{"compound": "PbZnS2", "space_group": "#31", "method": "vdW-DF-cx", "CBM effective mass [mₑ]": 0.28}